## rhombohedral RhSrBaGe (space group R3m)
PET-MAD-S 1.6 (machine-learned potential) results
cell volume (hexagonal axes, 12 atoms): 412.2 Å³

## hexagonal MgAg4Ge (space group P-6m2)
PBE results
cell volume: 108.7 Å³
number of formula units Z: 1

## monoclinic Zn4Sr3BaO8 (space group Pm)
rigid-ion Morse (force field) results
cell volume: 229.4 Å³
number of formula units Z: 1

## monoclinic Bi4S3O3 (space group Cc)
MACE-MPA-0 (machine-learned potential) results
cell volume: 1010 Å³
number of formula units Z: 4
volume per atom: 25.26 Å³

## orthorhombic Ta2GeSi3 (space group Amm2)
PBEsol results
cell volume: 177.4 Å³
number of formula units Z: 2

## LaY2Co (space group Pnma)
r2SCAN results
cell volume (16 atoms): 437.8 Å³

## trigonal InB2PAs2 (space group P3m1)
LDA results
cell volume (Z = 1): 99.71 Å³

## orthorhombic Sn6Ni6Y (space group Immm)
r2SCAN results
cell volume (26 atoms): 431.3 Å³

## monoclinic Y2CeLi3S6 (space group C2/m)
r2SCAN results
cell volume: 508.1 Å³
number of atoms in the cell: 24

## Lu4Hf3N4S6 (space group Pm)
PBEsol results
cell volume (Z = 1): 298.9 Å³

## Sm2(O2)(SeO3)2·2H2O (space group P21/c)
r2SCAN+rVV10 results
cell volume: 451.4 Å³
number of atoms in the cell: 36

## SrPdSb (space group I41md)
r2SCAN+rVV10 results
cell volume (Z = 4): 320.5 Å³

## tetragonal Al5CuRh4 (space group P4/mmm)
PBEsol results
cell volume (Z = 1): 130.9 Å³

## monoclinic ZnCd5O6 (space group C2/m)
PBEsol results
cell volume: 296.9 Å³
number of atoms in the cell: 24

## orthorhombic Bi3NaCs (space group Fmmm)
PBEsol results
cell volume (40 atoms): 1632 Å³
volume per atom: 40.80 Å³

## KOH (space group P21/c)
r2SCAN+D4 results
cell volume (Z = 4): 161.2 Å³
volume per atom: 13.43 Å³

## cubic InNi4Sb (space group F-43m)
MACE-MPA-0 (machine-learned potential) results
cell volume (24 atoms): 347.0 Å³

## tetragonal NbZr4ScSi4 (space group P4/m)
r2SCAN results
cell volume (Z = 1): 182.7 Å³

## monoclinic Sn2CaBa2 (space group C2/m)
r2SCAN results
cell volume: 788.4 Å³
number of atoms in the cell: 20

## orthorhombic MnRuO4 (space group Cmmm)
PBEsol results
remark: doubtful
cell volume (12 atoms): 116.5 Å³

## In (space group Fm-3m)
r2SCAN results
cell volume (4 atoms): 104.5 Å³

## monoclinic GaScO2 (space group P21/c)
r2SCAN results
cell volume (80 atoms): 1051 Å³

## tetragonal Cu2SrAs2 (space group I4/mmm)
r2SCAN+rVV10 results
cell volume: 187.1 Å³
number of formula units Z: 2
volume per atom: 18.71 Å³

## tetragonal GaCoFe2 (space group P4/mmm)
r2SCAN results
cell volume (Z = 1): 48.08 Å³

## cubic RuTiSr2O6 (space group Fm-3m)
r2SCAN results
cell volume (40 atoms): 480.3 Å³

## rhombohedral GaBi15Gd16O48 (space group R3)
r2SCAN results
cell volume (hexagonal axes): 3744 Å³
number of atoms in the cell: 240

## hexagonal Cu5Au (space group P-62m)
PBEsol results
cell volume: 74.21 Å³
number of formula units Z: 1
volume per atom: 12.37 Å³

## monoclinic LaAg2PS4 (space group C2/m)
PBEsol results
cell volume (16 atoms): 307.0 Å³
volume per atom: 19.19 Å³

## tetragonal Pd2CaSrSi2 (space group P4mm)
vdW-DF-C09 results
cell volume: 127.1 Å³
number of formula units Z: 1
volume per atom: 21.18 Å³

## rhombohedral aluminium antimonide (AlSb) (space group R-3m)
r2SCAN results
cell volume (hexagonal axes): 135.5 Å³
number of atoms in the cell: 6

## tetragonal MgCaPH (space group P4/nmm)
PET-OMat-S (machine-learned potential) results
cell volume (Z = 2): 140.7 Å³

## Hf6CoBi2 (space group P-62m)
PBE results
cell volume: 194.4 Å³
number of formula units Z: 1
volume per atom: 21.60 Å³